DFT results

At the PBEsol with Hubbard-I f levels level, B-type Eu₂O₃ shows a theoretical E_g in the Hubbard-I limit (zero or 4f-level-limited) of 3.3 eV.